Li2SrAg2 (P4/mmm); DFT-PBEsol; G: 14 GPa; tensile modulus: 36 GPa
serrabrancaite (MnPO4·H2O); r2SCAN+U; G: 40 GPa; tensile modulus: 102 GPa
Mg2Rh5BeB2 (P4/mbm, No. 127); DFT (r2SCAN); G: 97 GPa; tensile modulus: 250 GPa
La7Hf (Fm-3m); DFT (r2SCAN); G: 13.4 GPa; tensile modulus: 34.5 GPa; Poisson ratio: 0.29; volumetric mass density: 6.97 g/cm^3; B: 27.6 GPa; universal anisotropy index (5G_V/G_R + K_V/K_R − 6): 0.92
Mg2PtGe2 (C2/m); DFT (r2SCAN); G: 28.2 GPa; tensile modulus: 76.5 GPa; Poisson ratio: 0.36; volumetric mass density: 7.10 g/cm^3; B: 88.9 GPa; universal anisotropy index (5G_V/G_R + K_V/K_R − 6): 2.4
Nb2Fe3Ir (R-3m, No. 166); DFT (r2SCAN); G: 81.7 GPa; tensile modulus: 215 GPa; Poisson ratio: 0.32; volumetric mass density: 10.5 g/cm^3; B: 195 GPa; universal anisotropy index (5G_V/G_R + K_V/K_R − 6): 0.19
DyNi4As2 (P4_2/mnm, No. 136); DFT (r2SCAN); G: 69.9 GPa; tensile modulus: 183 GPa; Poisson ratio: 0.31; volumetric mass density: 9.40 g/cm^3; B: 162 GPa; universal anisotropy index (5G_V/G_R + K_V/K_R − 6): 0.20
MnRuGa2 (P4/mmm, No. 123); DFT (r2SCAN); G: 63 GPa; tensile modulus: 167 GPa